* alpha-Sr2CrO4: r2SCAN+U zz component of the Sr electric-field-gradient tensor in its principal axis system -3.10 ×10²¹ V/m², strontium electric field gradient (EFG) asymmetry parameter 0.65, Sr quadrupolar coupling constant CQ (absolute value) 22.8 MHz, Sr NQR frequency ν_NQR (highest line) 3.67 MHz, zz component of the Cr electric-field-gradient tensor in its principal axis system -8.47 ×10²¹ V/m², chromium electric field gradient (EFG) asymmetry parameter 0.42
* monoclinic SnPb2S2I2 in C2/m: GGA-PBEsol (remark: doubtful) average ε∞ 10.77, directionally averaged long-wavelength refractive index 3.282
* ZrO2 with a Nb3Cu overlayer: r²SCAN (remark: a learned potential made the glass) work function of the separated electrode 3.872 eV, unrelaxed work of adhesion 2.938 J m-2
* TaRh2 in Cmmm: PET-OMat-S (machine-learned potential) E_f -0.6 eV per atom
* hexagonal Sc4AuC2Sb in P-6m2: r²SCAN bulk modulus K 109 GPa
* CsGdTe4 in P4/nbm: r2SCAN+rVV10 C11 59.4 GPa, C12 34.1 GPa, C13 13.5 GPa, C33 43.3 GPa, C44 12.9 GPa, C66 39.0 GPa
* Sr2ZnO3 in P-3m1: HSE calculated minimum direct energy gap 4.038 eV
* trigonal Ho2CN2O2 in P-3m1, at 10 GPa: TASK max. atomic spin moment ms 3.863 μ_B
* cubic HfMnIrRh in F-43m: r²SCAN Debye temperature derived from elastic moduli 311.2 K
* triclinic Ag3Cu3P2S8 in P1, As_{S} defect, site 1a at 0.86 0.82 0.28, in the growth that favours it most: r2SCAN with HSE06 band edges (remark: further charges may be stable) defect formation energy at the valence band maximum (q = 0) 0.98 eV, defect formation energy at the valence band maximum (q = -1) 2.05 eV
* a-Ge16Sb13Se34.1Te36.9: a learned potential mass density 4.988 g cm⁻³, number density n 29.602 atoms/nm³, average number of nearest neighbors per atom 2.557
* BiPO4 in P21/m: r²SCAN n-type DOS effective mass 0.99 m0, electron effective density of states (Nc) at room temperature 2.5e+19 cm⁻³, splitting between the lowest and second-lowest conduction bands 0.45 eV, effective hole mass 0.89 m0, valence band DOS mass 1.7 m0, VB effective density of states at room temperature 5.5e+19 cm⁻³